When InGaN2 [Pmc21] is calculated with DFT-r2SCAN, the a-axis hole mass m_h,a is 0.38 m0, the hole effective mass along b is 2.0 m0 and the hole effective mass along c is 2.3 m0. We ran DFT-r2SCAN on Sn2BaIF5 [Pmma] and found that its a-axis hole mass m_h,a is 0.55 m0 and its hole effective mass along b is 0.90 m0. When Ag5I4Cl [R3m] is calculated with r2SCAN+rVV10, the effective mass of holes in the a–b plane is 0.80 m0. We ran DFT-r2SCAN on rubidium dimolybdate (Rb2Mo2O7) [P-1] and found that its effective mass of holes in a direction inclined at 18° to [1−1−1] is 6.5 m0, its effective mass of holes in a direction inclined at 7° to [110] is 26 m0 and its effective mass of holes in a direction inclined at 17° to [1−11] is 46 m0. We ran r2SCAN+rVV10 on SnZnTl2Te4 [I-42m] and found that its effective mass of holes in the a–b plane is 0.31 m0 and its hole effective mass along c is 2.4 m0. We ran DFT-r2SCAN on MoYN3 [Ama2] and found that its a-axis hole mass m_h,a is 0.39 m0, its hole effective mass along b is 4.7 m0 and its hole effective mass along c is 8.9 m0. When ZrNiBa2S5 [Cmc2_1] is calculated with r2SCAN+rVV10, the a-axis hole mass m_h,a is 0.34 m0, the hole effective mass along c is 1.9 m0 and the hole effective mass along b is 2.3 m0. We ran r2SCAN+U on CoAcKO4 [P2_1/m] and found that its hole eff. mass (2° from c) is 18 m0 and its hole effective mass at 2 degrees from the direction perpendicular to the bc plane is 30 m0. We ran DFT-r2SCAN on PtLa2SrO6 [P2_1/c] and found that its hole eff. mass (15° from c) is 2.9 m0, its hole effective mass along b is 3.1 m0 and its hole effective mass at 15 degrees from the direction perpendicular to the bc plane is 3.8 m0. We ran DFT-r2SCAN on V2SnBaO8 [C2/m] and found that its hole effective mass along b is 1.3 m0, its hole eff. mass (26° from a) is 4.3 m0 and its m* of holes at 26° from the normal to (001) is 10 m0. We ran r2SCAN+rVV10 on C4H12CuN10O8 [P2_1/c] and found that its hole effective mass along b is 7.0 m0 and its hole effective mass at 24 degrees from the direction perpendicular to the bc plane is 20 m0. When InCo2CsCl8 [R-3] is calculated with r2SCAN+U+rVV10, the effective mass of holes in the a–b plane is 5.2 m0. When Sn3Ag2Te4 [C2/m] is calculated with r2SCAN+rVV10, the hole effective mass along b is 0.14 m0, the hole effective mass at 2 degrees from the direction perpendicular to the bc plane is 0.21 m0 and the hole eff. mass (2° from c) is 0.22 m0. When SrZnSbF [P4/nmm] is calculated with DFT-r2SCAN, the effective mass of holes in the a–b plane is 0.26 m0. We ran DFT-r2SCAN on sodium disilicate (Na2Si2O5) [Pna2_1] and found that its a-axis hole mass m_h,a is 6.8 m0, its hole effective mass along c is 8.6 m0 and its hole effective mass along b is 11 m0. When HgSiAsH [P3m1] is calculated with r2SCAN+rVV10, the effective mass of holes in the a–b plane is 0.59 m0 and the hole effective mass along c is 1.3 m0.